Computed values

## TlNa$_2$PS$_4$ (I$\bar{4}$2m, No. 121)
PBEsol results
remark: without LO-TO splitting
ω$_{max}$(Γ): 523 cm-1

## Ti$_2$HfN (Cmmm, No. 65)
r2SCAN results
formation energy: -1.13 eV/atom